## WSeTe on PdSe2
r2SCAN+rVV10 with HSE06 band edges results
barrier height for electrons going from PdSe2 to WSeTe: 0.418 eV

## 1L-HfSSe/1L-InSe
r2SCAN+rVV10 with HSE06 band edges results
barrier height for electrons going from InSe to HfSSe: -0.699 eV